Formula	Symmetry	Method	Result
orthorhombic Co4HfZrSi3Ge	Amm2, no. 38	MACE-MPA-0 (machine-learned potential)	volume of the conventional unit cell 275.5 Å³; number of formula units Z 2
orthorhombic K2PtAs2	Cmcm, no. 63	optB86b-vdW	unit cell volume (20 atoms) 540.2 Å³
trigonal Sn3S2Se	P-3m1, no. 164	PET-OMAD-S (machine-learned potential)	unit cell volume (6 atoms) 146.8 Å³
cubic Nb16Co16AlGe12Si3	I-43m, no. 217	DFT-r2SCAN	unit-cell volume (96 atoms) 1452 Å³; volume per atom 15.12 Å³
hexagonal LuAgSi	P-62m, no. 189	DFT-PBEsol	cell volume V 165.1 Å³; number of formula units Z 3
AlB2-type BaGa2	P6/mmm, no. 191	DFT-r2SCAN	unit-cell volume (3 atoms) 86.61 Å³; volume per atom 28.87 Å³
trigonal AgIrS2	P-3m1, no. 164	DFT-PBEsol	unit cell volume 67.79 Å³; number of formula units Z 1; volume per atom 16.95 Å³
monoclinic Y6InGa2P3	C2/m, no. 12	DFT-PBEsol	conventional cell volume (Z = 2) 576.1 Å³; volume per atom 24.00 Å³
trigonal CaAu2AgZn2	P-3m1, no. 164	SevenNet-l3i5 (machine-learned potential)	unit cell volume 117.2 Å³; number of formula units Z 1
Pd6MgIn	Cmmm	LAK	unit-cell volume (16 atoms) 271.1 Å³; volume per atom 16.94 Å³
rhombohedral NaBrCl2	R-3m, no. 166	vdW-DF-cx	cell volume V (hexagonal axes) 311.9 Å³; number of atoms in the cell 12
RbMnSe2	I-4m2	SCAN	cell volume V (8 atoms) 224.2 Å³